{"compound": "RhGaSr3O6", "space_group": "R-3c", "system": "(01-12)-oriented surface, outermost layer half a layer of SrGa, subsurface O", "method": "r2SCAN", "outward relaxation of surface Sr atoms relative to the slab center [Å]": -0.04, "outward relaxation of surface Ga atoms relative to the slab center [Å]": -0.11}
{"compound": "VO5P", "space_group": "P4/n", "system": "(001)-oriented surface, outermost layer O, subsurface V", "method": "r²SCAN+rVV10", "outward relaxation of surface O atoms relative to the slab center [Å]": 0.03}
{"compound": "Sb2Te3", "space_group": "P-3m1", "system": "(0001)-oriented surface, outermost layer Te, subsurface Sb", "method": "r²SCAN+rVV10", "outward relaxation of surface Te atoms relative to the slab center [Å]": -0.01}
{"compound": "NbInO4", "space_group": "C2/m", "system": "(001)-oriented surface, outermost layer O, subsurface O and InO", "method": "r2SCAN", "outward relaxation of surface O atoms relative to the slab center [Å]": 0.00}